Pd6Cu3Al (space group P21/m) | r2SCAN | conventional cell volume 275.2 Å³ | number of formula units Z 2
tetragonal Ta5Sn3 (space group I4/mcm) | r2SCAN | conventional cell volume 611.8 Å³ | number of atoms in the cell 32
CoBiO (space group R-3m) | SevenNet-0 (machine-learned potential) | conventional cell volume (hexagonal axes) 318.0 Å³ | number of atoms in the cell 18 | volume per atom 17.67 Å³
tetragonal InGaSeTe (space group P42/mcm) | PBEsol | conventional cell volume 420.7 Å³ | number of atoms in the cell 16 | volume per atom 26.30 Å³
orthorhombic KHI2 (space group Pmmn) | r²SCANh | conventional cell volume 334.4 Å³ | number of formula units Z 2
hexagonal PtSSe (space group P63mc) | rev-vdW-DF2 | conventional cell volume (Z = 2) 122.5 Å³ | volume per atom 20.42 Å³
Pt8GaGe2 (space group Immm) | r2SCAN | conventional cell volume 340.2 Å³ | number of formula units Z 2 | volume per atom 15.46 Å³
tetragonal InAlSb2 (space group P-4m2) | MACE-MPA-0 (machine-learned potential) | conventional cell volume 131.3 Å³ | number of atoms in the cell 4 | volume per atom 32.82 Å³